zirconium molybdenum oxide ZrMo2O8 [C2/m] by G0W0 from r2SCAN → minimum direct G0W0 band gap (r2SCAN starting point) 5.03 eV, Eg,dir − Eg (G0W0 on r2SCAN) 0.19 eV
BNH2 [Pmma], start: r²SCAN by G0W0 from r2SCAN → minimum direct G0W0 band gap (r2SCAN starting point) 5.55 eV, Eg,dir − Eg (G0W0 on r2SCAN) 0.00 eV